compound, space group, theory, energy above hull (E_hull) [meV/atom], cohesive energy (E_coh) [eV per atom], Fermi-level density of states [per eV per atom], Sommerfeld constant without mass enhancement [mJ/(mol K²)], volumetric mass density [g/cm3], formation energy with SOC [eV per atom], lab value
Au6In, #123, r2SCAN, 70, 3.29, 0.31, 5.11, 15.87, -0.008, -
TaRu, #51, r2SCAN, 27, 7.53, 0.45, 2.12, 14.88, -0.411, "TaRu (L1_0, P4/mmm): density 14.83 g/cm³"
Ru2WAl, #225, r2SCAN, 99, 6.40, 0.85, 8.04, 12.13, -0.355, -
Sr4Bi2N, #65, r2SCAN+rVV10, 104, 3.51, 0.54, 8.89, 6.09, -0.992, -